Crystal & Space group & Case & Functional & Remark & Surface ionization energy [eV] \\
\hline
NaErCl$_4$(010) & P2/c & outermost layer 2 Cl, subsurface Na, from the bulk band edges & DFT-HSE06 & 4f levels left out & 8.3 \\
thallium hexafluorogermanate(110) & Fm$\bar{3}$m & 9.0 Å film & DFT-PBEsol & - & 7.9 \\
MgMn(CO$_3$)$_2$(10$\bar{1}$4) & R$\bar{3}$ & outermost layer O, subsurface O and MgMnC$_2$O$_2$, from the bulk band edges & r2SCAN+U & - & 6.5 \\
Ba3(BO3)P & P63/mmc & (10-10) surface, ending in 2 O over Ba2B, from the bulk band edges & DFT-HSE06 & - & 2.6 \\